| Formula | Symmetry | Case | Theory | Calculated E_gap [eV] |
|---|---|---|---|---|
| CdRbCl2Br | P4/mmm, #123 | uniaxial strain ∥ [001]: +2% | DFT-HSE06 | 2.7 |
| C17H14BrNO4 | P-1, #2 | - | DFT-HSE06 | 3.9 |
| GaZnAsS | R3m, #160 | - | DD-RSH-CAM with spin-orbit coupling | 2.1 |
| Sn3Ti2S6Se4 | C2/m, #12 | - | r2SCAN+D3(BJ) | 0.0 |
| Y3Sc5C2N2S4 | Cm | - | OFR2 | 0.0 |
| silicon(IV) fluoride | I-43m, #217 | - | DFT-HSE06 | 10.3 |
| MgWxMo1−xO4 (x = 0.65) | P2/c, #13 | disordered solid solution | DFT-HSE06 | 4.3 |
| RuRhSe4 | P2_1/c, #14 | - | DFT-HSE06 | 0.0 |